First-principles data

BaYCuSe3 (No. 63)
functional: ensemble Monte Carlo (on r2SCAN's valleys corrected by HSE06)
fall of the electrons' velocity between the field of its maximum and twice that field: 29 %
maximum drift velocity of electrons: 0.93 10⁷ cm/s
field at which electrons reach 90% of their maximum velocity: 96 kV/cm
electron mobility along the field by Monte Carlo: 84 cm²/(V s)
field at the electrons' peak velocity: 120 kV/cm
mean energy of electrons at 100 kV/cm: 0.238 eV